First-principles data

[HSE] CuNpOSb [P4/nmm] (remark: another spin order may be lower): total spin moment per formula unit = 3.58 μB
[LDA] AsMn2Ru4Sb [P4/mmm] (remark: another spin order may be lower): total spin moment per formula unit = 7.88 μB
[r²SCAN] CaCo3Cu5 [P3m1] (remark: the magnetic order is undecided): total spin moment per formula unit = 5.43 μB
[r²SCAN+SOC] FeMgO2 [I41/amd] (remark: other calculations of this phase find no net moment): total spin moment per formula unit = 4.00 μB